First-principles data

Q: What does r²SCAN give for WMo2O6 in P42/mnm?
A: The volume is 11.1 Å³ per atom.

Q: What does r²SCAN give for Y2InAl in Amm2?
A: The volume is 26.9 Å³ per atom.

Q: What does r2SCAN+rVV10 give for C12H9ClN4Pt in C2/c?
A: The volume is 10.6 Å³ per atom.

Task: estimate the r²SCAN result for In4P2AsSb in P3m1.
Answer: volume 28.7 Å³ per atom

Task: estimate the r2SCAN+rVV10 result for K2SnSbH in P21/m.
Answer: volume 31.2 Å³ per atom

Task: estimate the r²SCAN result for SrC3Br in P21/m.
Answer: volume 15.8 Å³ per atom

Task: estimate the r²SCAN result for Cu2CdSiSe4 in I-42m.
Answer: volume 22.4 Å³ per atom

Q: What does r²SCAN give for TiNbNi2Zn2 in P-3m1 (at 5 GPa)?
A: The volume is 13.0 Å³ per atom.